First-principles data

BiSc3Te6 (P-1)
functional: a learned potential, on a structure that the potential relaxed and DFT didn't
volume by a learned potential, on a structure that it relaxed and DFT didn't: 30.88 Å³ per atom
formation energy by a learned potential, on a structure that it relaxed and DFT didn't: -1.073 eV per atom
energy above rivals by a learned potential, on a structure that it relaxed and DFT didn't: 33 meV per atom

ScCoB2 (Pnma)
functional: a learned potential, on a structure that the potential relaxed and DFT didn't
volume by a learned potential, on a structure that it relaxed and DFT didn't: 10.05 Å³ per atom
formation energy by a learned potential, on a structure that it relaxed and DFT didn't: -0.668 eV per atom
energy above rivals by a learned potential, on a structure that it relaxed and DFT didn't: 32 meV per atom

InAl2BS6 (P1)
functional: a learned potential, on a structure that the potential relaxed and DFT didn't
volume by a learned potential, on a structure that it relaxed and DFT didn't: 19.67 Å³ per atom
formation energy by a learned potential, on a structure that it relaxed and DFT didn't: -0.942 eV per atom
energy above rivals by a learned potential, on a structure that it relaxed and DFT didn't: 37 meV per atom